{"formula": "MnFeSe2I", "sg": "P21/c", "xc": "r2SCAN+rVV10", "maximum local magnetic moment [μB]": 4.32, "net magnetization [T]": 0.00, "energy of the lowest non-ferromagnetic order relative to the ferromagnetic state [meV per magnetic atom]": -276}
{"formula": "Ti6ZnIn", "sg": "P-6m2, no. 187", "xc": "DFT (r2SCAN)", "maximum local magnetic moment [μB]": 1.02, "net magnetization [T]": 0.00, "magnitude of the spin polarisation of the Fermi-level density of states [%]": 0.00}
{"formula": "Y2ScNi2Bi5", "sg": "P3m1, no. 156", "xc": "r2SCAN+rVV10", "remark": "the magnetic order is undecided", "maximum local magnetic moment [μB]": 0.10, "net magnetization [T]": 0.00, "magnitude of the spin polarisation of the Fermi-level density of states [%]": 9, "energy of the lowest non-ferromagnetic order relative to the ferromagnetic state [meV per magnetic atom]": 1}
{"formula": "ZrCoP", "sg": "P-62m, no. 189", "xc": "DFT (r2SCAN)", "maximum local magnetic moment [μB]": 0.90, "net magnetization [T]": 0.00, "magnitude of the spin polarisation of the Fermi-level density of states [%]": 0.00, "energy of the lowest non-ferromagnetic order relative to the ferromagnetic state [meV per magnetic atom]": -17}
{"formula": "Ni2VO4", "sg": "I41/amd", "xc": "r2SCAN+U", "maximum local magnetic moment [μB]": 1.66, "net magnetization [T]": 0.49}
{"formula": "KNb8O14", "sg": "Pbam, no. 55", "xc": "DFT (r2SCAN)", "remark": "the magnetic order is undecided", "maximum local magnetic moment [μB]": 0.06, "net magnetization [T]": 0.04, "magnitude of the spin polarisation of the Fermi-level density of states [%]": 68, "energy of the lowest non-ferromagnetic order relative to the ferromagnetic state [meV per magnetic atom]": 4}
{"formula": "Ge2TaSe4", "sg": "P1, no. 1", "xc": "r2SCAN+rVV10", "maximum local magnetic moment [μB]": 0.29, "net magnetization [T]": 0.00, "magnitude of the spin polarisation of the Fermi-level density of states [%]": 0.00, "energy of the lowest non-ferromagnetic order relative to the ferromagnetic state [meV per magnetic atom]": -9}
{"formula": "CsRuO2", "sg": "Cmcm, no. 63", "xc": "DFT (r2SCAN)", "maximum local magnetic moment [μB]": 1.59, "net magnetization [T]": 0.00, "energy of the lowest non-ferromagnetic order relative to the ferromagnetic state [meV per magnetic atom]": -172}
{"formula": "Cd32SnSe23S8", "sg": "Cm, no. 8", "xc": "HSEsol", "remark": "the magnetic order is undecided", "maximum local magnetic moment [μB]": 0.33, "net magnetization [T]": 0.01}
{"formula": "In2VAsSe6", "sg": "Imma, no. 74", "xc": "r2SCAN+rVV10", "remark": "the magnetic order is undecided", "maximum local magnetic moment [μB]": 2.02, "net magnetization [T]": 0.09, "magnitude of the spin polarisation of the Fermi-level density of states [%]": 100, "energy of the lowest non-ferromagnetic order relative to the ferromagnetic state [meV per magnetic atom]": 1}
{"formula": "CuMnRhO4", "sg": "Imma, no. 74", "experimental value": "CuMnRhO4 (spinel, Fd-3m): saturation moment per atom = 0.336 μB", "xc": "HSE06+D3", "maximum local magnetic moment [μB]": 2.75, "net magnetization [T]": 0.49, "energy of the lowest non-ferromagnetic order relative to the ferromagnetic state [meV per magnetic atom]": 1}
{"formula": "Ti4Mn6AlGe", "sg": "R-3m", "xc": "DFT (r2SCAN)", "maximum local magnetic moment [μB]": 2.82, "net magnetization [T]": 0.00, "magnitude of the spin polarisation of the Fermi-level density of states [%]": 0.00}
{"formula": "Ni12O13", "sg": "R-3, no. 148", "xc": "hybrid DFT (HSE06)", "remark": "the magnetic order is undecided", "maximum local magnetic moment [μB]": 1.66, "net magnetization [T]": 0.00, "energy of the lowest non-ferromagnetic order relative to the ferromagnetic state [meV per magnetic atom]": -38}
{"formula": "NiPt8", "sg": "I4/mmm, no. 139", "xc": "DFT (r2SCAN)", "maximum local magnetic moment [μB]": 1.27, "net magnetization [T]": 0.25, "magnitude of the spin polarisation of the Fermi-level density of states [%]": 13, "energy of the lowest non-ferromagnetic order relative to the ferromagnetic state [meV per magnetic atom]": 15}
{"formula": "C15 GdFe2", "sg": "Fd-3m, no. 227", "experimental value": "saturation magnetisation = 0.76 T (MgCu2 type, 0 K)", "xc": "DFT (r2SCAN)", "maximum local magnetic moment [μB]": 7.62, "net magnetization [T]": 0.78, "magnitude of the spin polarisation of the Fermi-level density of states [%]": 60, "energy of the lowest non-ferromagnetic order relative to the ferromagnetic state [meV per magnetic atom]": -206}
{"formula": "Mn3Co4Ga", "sg": "I4/mmm, no. 139", "xc": "DFT (r2SCAN)", "maximum local magnetic moment [μB]": 3.12, "net magnetization [T]": 1.55, "magnitude of the spin polarisation of the Fermi-level density of states [%]": 72, "energy of the lowest non-ferromagnetic order relative to the ferromagnetic state [meV per magnetic atom]": 94}
{"formula": "YMn2Co4Ge6", "sg": "Cmmm, no. 65", "xc": "DFT (r2SCAN)", "maximum local magnetic moment [μB]": 3.20, "net magnetization [T]": 0.00, "magnitude of the spin polarisation of the Fermi-level density of states [%]": 0.00, "energy of the lowest non-ferromagnetic order relative to the ferromagnetic state [meV per magnetic atom]": -12}
{"formula": "Sc3MgSi", "sg": "P2_1/c, no. 14", "xc": "DFT (r2SCAN)", "remark": "the magnetic order is undecided", "maximum local magnetic moment [μB]": 0.47, "net magnetization [T]": 0.08, "magnitude of the spin polarisation of the Fermi-level density of states [%]": 4, "energy of the lowest non-ferromagnetic order relative to the ferromagnetic state [meV per magnetic atom]": 0.0}
{"formula": "BaMnSbSe4", "sg": "P-1", "xc": "DFT (r2SCAN)", "maximum local magnetic moment [μB]": 4.19, "net magnetization [T]": 0.00, "energy of the lowest non-ferromagnetic order relative to the ferromagnetic state [meV per magnetic atom]": -20}
{"formula": "MnCo6Ni", "sg": "Fm-3m", "xc": "DFT (r2SCAN)", "maximum local magnetic moment [μB]": 3.40, "net magnetization [T]": 2.00, "magnitude of the spin polarisation of the Fermi-level density of states [%]": 41, "energy of the lowest non-ferromagnetic order relative to the ferromagnetic state [meV per magnetic atom]": 84}
{"formula": "NbMn3Pd12", "sg": "P4/mmm, no. 123", "xc": "DFT (r2SCAN)", "remark": "the magnetic order is undecided", "maximum local magnetic moment [μB]": 4.21, "net magnetization [T]": 0.69, "magnitude of the spin polarisation of the Fermi-level density of states [%]": 38, "energy of the lowest non-ferromagnetic order relative to the ferromagnetic state [meV per magnetic atom]": 4}
{"formula": "VRu4Si3", "sg": "P4/mmm, no. 123", "xc": "DFT (r2SCAN)", "maximum local magnetic moment [μB]": 1.11, "net magnetization [T]": 0.00, "magnitude of the spin polarisation of the Fermi-level density of states [%]": 0.00, "energy of the lowest non-ferromagnetic order relative to the ferromagnetic state [meV per magnetic atom]": -10}
{"formula": "Ta2NiO4Se2", "sg": "C2/c, no. 15", "xc": "DFT (r2SCAN)", "maximum local magnetic moment [μB]": 1.31, "net magnetization [T]": 0.00, "energy of the lowest non-ferromagnetic order relative to the ferromagnetic state [meV per magnetic atom]": -91}
{"formula": "Fe5Co4Al", "sg": "P4/nmm", "xc": "DFT (r2SCAN)", "maximum local magnetic moment [μB]": 2.98, "net magnetization [T]": 2.05, "magnitude of the spin polarisation of the Fermi-level density of states [%]": 14, "energy of the lowest non-ferromagnetic order relative to the ferromagnetic state [meV per magnetic atom]": 92}